Task: estimate the r2SCAN result for Rb2Ta3Br9 [C2/m].
Answer: volume 32.0 Å³ per atom

Task: estimate the HSE06 + SOC result for Bi2Sn3Se6 [R-3m].
Answer: undoped Seebeck coefficient (a, 300 K) 73 μV/K, undoped Seebeck coefficient (a, 600 K) 82 μV/K and undoped Seebeck coefficient (a, 900 K) 63 μV/K

Q: What does r²SCAN + SOC give for Sc2CoZn3 [R-3m]?
A: The spin magnetisation is 0.09 T.

Task: estimate the r2SCAN result for BaCu2Ga2 [I4/mmm].
Answer: field gradient Vzz (Ba) -9.87 ×10²¹ V/m², field gradient's asymmetry (Ba) 0.00, quadrupole coupling size (Ba) 56.3 MHz, highest NQR line (Ba) 28.2 MHz, field gradient Vzz (Cu) 2.08 ×10²¹ V/m² and field gradient's asymmetry (Cu) 0.00

Task: estimate the r²SCAN+U result for a disordered solid solution of (VxAl1−x)2O3 (x = 0.125) [R-3c].
Answer: formation energy -3.27 eV per atom

Q: What does r2SCAN give for recoil-free γ-ray resonance absorption by ruthenium-99 in Mn2Ru [P6_3/mmc]?
A: The isomer shift against Ru metal (Ru) is -0.20 mm/s, the quadrupole coupling (Ru) is 0.15 mm/s, the field gradient Vzz (Ru) is 1.92 ×10²¹ V/m² and the field gradient's asymmetry (Ru) is 0.27.

Q: What does r2SCAN give for Ti6Sn2N [Fm-3m]?
A: The net magnetic moment is 0.00 μB per atom.

Q: What does r2SCAN give for Ta3GeB2 [P6_3/mmc]?
A: The states at the Fermi level per eV per atom of its element (Ta 5d) is 0.59, the states at the Fermi level per eV per atom of its element (Ge 4s) is 0.013, the states at the Fermi level per eV per atom of its element (Ge 4p) is 0.28 and the states at the Fermi level per eV per atom of its element (B 2p) is 0.084.

Q: What does r²SCAN with HSE06 band edges give for oxygen substituting for arsenic (O_{As}) in Zn2Si2SbAs3 [C2] (site 4c at 0.25 0.27 0.74, in the growth that favours it most)?
A: The formation energy with Fermi level at valence band top (charge +1) is 1.71 eV, the formation energy with Fermi level at valence band top (charge 0) is 2.79 eV and the formation energy with Fermi level at valence band top (charge -1) is 3.33 eV.

Task: estimate the r²SCAN+rVV10 result for HfBr3 [P6_3/mcm].
Answer: formation energy -1.48 eV per atom

Task: estimate the r2SCAN result for La3Mg3Ir2Pd [P-62m].
Answer: volume 22.9 Å³ per atom

Task: estimate the r2SCAN result for BaScZn10 [Pmmm].
Answer: formation energy -0.20 eV per atom

Q: What does HSE06 give for InAsS4 [I-4]?
A: The electronic permittivity is 5.20, the refractive index is 2.28, the birefringence is 0.054, the reflectance below the gap is 0.152 and the electronic polarisability is 21.1 Å³ per formula unit.

Task: estimate the PBEsol result for Ti4Sn2CP [P-6m2] (2 + 2 superlattice).
Answer: volume 15.9 Å³ per atom

Task: estimate the r2SCAN result for YNiAl4Ge2 [R-3m].
Answer: elastic constant (C11) 193 GPa, elastic constant (C12) 52.8 GPa, elastic constant (C13) 46.3 GPa, elastic constant (C33) 177 GPa, elastic constant (C44) 63.4 GPa and elastic constant (C14) 12.1 GPa

Task: estimate the r²SCAN+rVV10 result for C16H15N [P21].
Answer: hole mass (along a) 2.7 m_e and hole mass (along b) 9.3 m_e

Q: What does r²SCAN+rVV10 with HSE06 band edges give for an astatine-site vacancy (V_{At}) in Cs2ZnAt4 [P2_1/m] (site 4f at 0.45 0.51 0.71)?
A: The emission width at 300 K (hole capture at charge 0) is 0.63 eV.

Q: What does r²SCAN+U give for Dy2Cu(SO4)2(TeO3)2 [P-1]?
A: The mean spins with what they induce (Cu) is 1 μB.

Task: estimate the r²SCAN+rVV10 result for a GeTe2(11-20) slab [P-3m1].
Answer: work function 5.12 eV

Q: What does r2SCAN give for TiCo4Zn3 [I4/mmm]?
A: The log moment slope with log volume is 2.13 and the hydrostatic bulk modulus is 139 GPa.

Task: estimate the LDA result for PbZnTe2 [R3m] (-1% biaxial strain in the (0001) plane).
Answer: computed band gap 0.49 eV

Q: What does r²SCAN with HSE06 band edges give for a nitrogen-site vacancy (V_{N}) in InGa7N8 [Cm] (site 2a at 0.69 0 0.0) (remark: further charges may be stable)?
A: The zero phonon line (electron capture at charge +3) is 2.07 eV, the relaxation energy (electron capture at charge +3) is 0.76 eV, the mean phonon energy (electron capture at charge +3) is 37 meV, the lower bound on the Huang Rhys factor (electron capture at charge +3) is 20.8, the classical barrier to nonradiative capture (electron capture at charge +3) is 0.56 eV and the emission peak if radiative (electron capture at charge +3) is 1.30 eV.

Task: estimate the r²SCAN+rVV10 result for BaAgZnSb2 [I-4m2].
Answer: mean interband ε2 from 800 to 2500 nm 12

Task: estimate the r2SCAN result for Sr2Mg2Ag4AlIn3 [Cm].
Answer: density 5.845 g/cm³, mean distance to the nearest neighbour 2.875 Å, lattice constant a 17.30 Å, lattice constant b 4.699 Å, lattice constant c 8.126 Å and β of the conventional cell 118.0 °